Computed values

* BiCuBaTe₃ [P2₁/m]: HSE06 hybrid DFT minimum atomic pair distance r_min 2.643 angstrom
* AuCoS2 [R-3m], (10-10) surface, 5.7 Å film: HSE06 hybrid DFT (remark: doubtful) work function φ 5.5 eV
* amorphous 77.3SiO₂-12.9Al₂O₃-9.8Ta₂O₅ (mol%): HSE06 hybrid DFT (remark: a learned potential made the glass) theoretical band gap including tail states 4.761 eV
* C₁₆H₁₂MnN₈ [C2/c]: r²SCAN+rVV10 enthalpy of formation 0.0 eV per atom
* HgMgSe₂ [R3m], conduction electrons: HSE06 + spin-orbit coupling maximum S²σ/τ at room temperature 1.3 ×10¹⁰ W/(m K² s), maximum S²σ/τ at 600 K 3.4 ×10¹⁰ W/(m K² s), maximum S²σ/τ at 900 K 6.2 ×10¹⁰ W/(m K² s)
* Mn₂Sc₂SiGe [Pmn2₁]: HISS (remark: not the ground state) density of electronic states g(E) within roughly 0.4 eV on either side of the Fermi level 0.345 states/eV per atom, DOS spin polarization near E_F -61.61 %, maximum local spin moment 4.204 Bohr magnetons
* MnZnBaTe₃ [Cmcm], at a temperature of 300 K: r²SCAN+rVV10 third-order force as a percentage of the second-order force for classical thermal displacements 25, 4ph percentage of the scattering rate of heat-carrying modes 13, percentage of lattice thermal conductivity from wave-like tunnelling 17
* PtSi/Si(110), with segregated Ir: r2SCAN meta-GGA specific interfacial energy 0.33 J m⁻²
* zinc blende GeSi [F4̄3m], interstitial Mn atom (Mnᵢ): r²SCAN with HSE06 band edges emission FWHM at room temperature for hole capture in charge state 0 0.20 eV
* Ga₂MgTe₄ [I4̄2m]: r²SCAN+rVV10 and r²SCAN electron polaron coupling constant α 0.259, polaron binding energy for electrons 7.0 meV, electron polaron mass 0.15 m_0, Fröhlich coupling constant α for holes 0.540, hole polaron stabilization energy 15 meV
* Zn₂SiTe₄ [I4̄2m]: r²SCAN+rVV10 and r²SCAN maximum e_33 over all directions 0.07 C/m2, largest longitudinal piezoelectric charge coefficient 1.3 pC/N, highest shear-mode piezoelectric charge coefficient 3.4 pC/N, magnitude of the hydrostatic piezoelectric coefficient d_h 0.0 pC/N, piezoelectric voltage constant g_33 maximized over crystal orientation 13.8 mV m/N, maximum k_t² 0.1 %
* Ga₂InRbI₈ [P3̄]: r²SCAN+rVV10 rubidium electric field gradient (V_zz) 0.23 ×10²¹ V/m², asymmetry parameter of the electric field gradient at Rb 0.00, absolute value of eQV_zz/h at the rubidium nucleus 0.734 MHz, highest zero-field quadrupole resonance frequency of the Rb nuclei 0.367 MHz, indium electric field gradient (V_zz) -2.00 ×10²¹ V/m², asymmetry parameter of the electric field gradient at In 0.00
* Co₃Li₂O₆ [P3̄m1]: r²SCAN+U+rVV10 enthalpy of formation -1.4 eV per atom
* IrSrCsH₆ [F4̄3m]: DFT (PBEsol) static dielectric constant κ 13
* Ag2NaTa3O9 [P-3m1]: optB86b-vdW (remark: doubtful: it includes the strain energy of another functional's geometry) enthalpy of formation -2.4 eV per atom
* YBaSe₂F [P4/mmm], holes in the valence band: HSE06 + spin-orbit coupling 300 K Seebeck coefficient when doped to 1e+18 carriers per cubic centimeter 424 uV/K, 300 K Seebeck coefficient when doped to 1e+19 carriers per cubic centimeter 232 uV/K, 300 K Seebeck coefficient when doped to 1e+20 carriers per cubic centimeter 84 uV/K, 300 K Seebeck coefficient when doped to 1e+21 carriers per cubic centimeter 50 uV/K
* Ga₂Ir₃RuCa₄Si₂ [Fmm2]: PET-MAD-S 1.6 (machine-learned potential) cell volume per atom 21 A^3/atom
* CdBaSbF [P4/nmm]: r2SCAN meta-GGA net magnetic moment μ 0.0 μB per atom
* alpha-MnS [Fm-3m], at 300 K: r2SCAN meta-GGA (remark: These force constants put the top of the spectrum at 303 cm⁻¹, where frozen waves give 320, so the fit is doubtful) frequency at 50% cumulative lattice thermal conductivity for 100 nm grains 117 cm⁻¹, frequency at 90% cumulative lattice thermal conductivity for 100 nm grains 213 cm⁻¹
* CmO(OH) [P2₁/m]: r2SCAN meta-GGA hydrogen electric field gradient (V_zz) 4.52 ×10²¹ V/m², asymmetry parameter of the electric field gradient at H 0.00, absolute value of eQV_zz/h at the hydrogen nucleus 0.312 MHz, highest zero-field quadrupole resonance frequency of the H nuclei 0.234 MHz
* B19 MoRh [Pmma]: PET-OMAD-S (machine-learned potential) min. optical phonon freq. at Γ (imag. as negative) 88.83 cm⁻¹
* FeMn₂Cr [P4/mmm]: r2SCAN meta-GGA Cr 3d orbital occupancy per atom 5.0, centre of gravity of the occupied Cr 3d states with respect to the Fermi energy -2.88 eV, Mn 3d orbital occupancy per atom 5.7, centre of gravity of the occupied Mn 3d states with respect to the Fermi energy -2.74 eV, Fe 3d orbital occupancy per atom 7.0, centre of gravity of the occupied Fe 3d states with respect to the Fermi energy -1.51 eV
* WLiF₆ [P1̄]: r²SCAN+U modulus of rigidity 18.3 GPa, modulus of elasticity 40.0 GPa, Poisson's ratio 0.09, crystal density 4.92 g/cc, bulk modulus 13.8 GPa, universal anisotropy index (5G_V/G_R + K_V/K_R − 6) 1.3
* Mg₂Sn(111)/SrCaGe(001): r²SCAN+rVV10 with HSE06 band edges valence band offset of Mg₂Sn with respect to SrCaGe 0.19 eV, conduction band offset of Mg₂Sn with respect to SrCaGe -0.62 eV